First-principles data

Crystal & Symmetry & System & Theory & Result \\
\hline
rubidium lanthanum yttrium sulfide Rb4La3YS8 & R-3m, #166 & at 600 K & r²SCAN+rVV10 & median mean free path of heat-carrying phonons 16 nm; median group velocity of heat-carrying phonons 2.2 km s⁻¹; κ-weighted median phonon relaxation time 6.7 ps \\
cesium potassium uranium bromide CsKUBr6 & F-43m, #216 & +1.5% biaxial strain in the (111) plane & PBEsol+SOC & net spin moment 0.18 Bohr magnetons per atom \\